Within the RPA on the spins' coupling (on r²SCAN+U's orbitals), ilmenite-type MnZnO3 (remark: too small to rank the orders) is found to have a FM stabilisation energy in the random-phase approximation (RPA) of 2 meV per magnetic atom.